Tl2ReF6 (Fm-3m) by r2SCAN+rVV10 => formation energy -2.2 eV per atom
SrLaCoO4 (I4mm) by r2SCAN meta-GGA => formation energy -2.7 eV per atom
BaTl2 (Imma) by r2SCAN meta-GGA => formation energy -0.5 eV per atom
CaMgInP2 (R-3m) by r2SCAN+rVV10 => formation energy -0.9 eV per atom
CsTaCl6 (P6_3mc) by HSEsol => formation energy -1.7 eV per atom; vs expt.: CsTaCl6 (phase not stated): formation enthalpy = -1410 kJ/mol (single crystal, 298 K)
MgCdZn2O4 (Pm) by MACE-MPA-0+D3(BJ) (machine-learned potential) => formation energy -1.8 eV per atom
trirutile Ta2VO6 by r2SCAN meta-GGA => formation energy -3.0 eV per atom
Ba2BeH6 (P3m1) by r2SCAN meta-GGA => formation energy -0.5 eV per atom
G-phase Zr6Ni16Ge7 by r2SCAN meta-GGA => formation energy -0.6 eV per atom
Sn5GeSi2 (Cm) by SevenNet-l3i5 (machine-learned potential) => formation energy 0.1 eV per atom
Ti2InN MAX phase by MACE-MPA-0 (machine-learned potential) => formation energy -1.1 eV per atom
HfGeSi2O8 (I-4m2) by SevenNet-0 (machine-learned potential) => formation energy -2.5 eV per atom